DFT results

Q: What does r²SCAN+rVV10 and r²SCAN give for KPb<sub>2</sub>Br<sub>5</sub> in I4/mcm, tetragonal?
A: The dimensionless Fröhlich coupling strength for electrons is 4.06, the polaron binding energy E<sub>pol</sub> (electron) is 67 meV and the effective longitudinal optical phonon frequency is 16 meV.

Q: What does r2SCAN meta-GGA give for La<sub>2</sub>Pd<sub>9</sub>Bi in P4/mmm, tetragonal?
A: The reflectance at a wavelength of 450 nm is 52 %, the reflectance at a wavelength of 550 nm is 50 %, the reflectance at a wavelength of 633 nm is 49 % and the reflectance at a wavelength of 650 nm is 48 %.

Q: What does r²SCAN+rVV10 give for Cs<sub>2</sub>Tl<sub>2</sub>HgSe<sub>4</sub> in P-1, triclinic?
A: The centre of gravity of the occupied Hg 5d states with respect to the top of the valence band is -7.16 eV, the occupation n_4p per Se atom is 4.7 and the centre of gravity of the occupied Se 4p states with respect to the top of the valence band is -1.97 eV.

Q: What does r2SCAN meta-GGA give for Hf<sub>3</sub>Co<sub>2</sub>Ni in Cmmm, orthorhombic?
A: The μ<sub>0M</sub> is 0.069 T and the spin polarization at E<sub>F</sub> is 7 %.